Computed values

At the r2SCAN level, MnRh4 (space group I4/m, No. 87) shows an average volume of manganese atoms by Bader partitioning of 9.9 Å³ and an average volume of rhodium atoms by Bader partitioning of 14.7 Å³.